Compound	Symmetry	Functional	Remark	Total magnetic moment per formula unit [μB]
CrSeS	P-6m2	r²SCAN+rVV10	-	0.00
Gd24YGa7O48	Cm	r²SCAN	the magnetic order is undecided	0.00
La2YTa2SbO12	C2/c	HSEsol	-	0.00
dimanganese arsenide	P-62m	optB86b-vdW	another spin order may be lower	5.02
(N2S3)(AsF6)2	P1	r²SCAN+D3	-	0.00
Cs6Ni5F16	Cmce	r²SCAN	-	0.00
Cu2Ga2TaSe5	P-3m1	r²SCAN+rVV10	-	0.00
Ca2PtRhO6	P21/c	r²SCAN	-	0.00
RuCoPbO6	P312	LDA	-	0.01
CdMnTe2	P312	PBE	not the ground state	4.86
lanthanum sulfoiodide	Pbca	r²SCAN	-	0.00
Fe3GeO4	I-42m	r²SCAN	not the ground state	12.0
NaB2P2	Pmm2	r²SCAN	-	0.00
Cu2ZnAl	P4/mmm	r²SCAN	-	0.00
MgFePd6	I4mm	r²SCAN	another spin order may be lower	4.84
Hf5Pb2	Cmcm	r²SCAN+rVV10	-	0.00
Li3BiO4	P42/mnm	r²SCAN	-	0.00
Cu2CrO4	C2/c	PBEsol	doubtful: it relaxed to a cell whose proportions differ from the given one's by over 8%	0.06
Ni4Cu3Sn7	P3m1	LDA	-	0.22
SnPO3	P-3	r²SCAN+rVV10	-	0.00
TlFeO3	R-3c	LDA	another spin order may be lower	3.28
Ir2BiO6	P-31m	r²SCAN	not the ground state	2.38
Zr8TaSi7O32	I-4	PBE0	the magnetic order is undecided	1.00
RbCuSe	I41/amd	r²SCAN+rVV10	-	0.00
HgCdOCl2	P3m1	rev-vdW-DF2	-	0.00
Th6PdGe2	I4/mcm	r²SCAN	-	0.00
Fe2Co3Pt3	Fmmm	LDA	another spin order may be lower	11.55
AgV2O5	Pna21	r²SCAN+U	the magnetic order is undecided	1.00
ScVSn	P4/nmm	r²SCAN	-	0.00
Ni7O8	C2/m	PBE+U	the magnetic order is undecided	8.00
Eu2Mn(BO3)2	C2/m	r²SCAN+U	-	9.00
Zr9Ni2P4	P4/mbm	PBE	-	0.00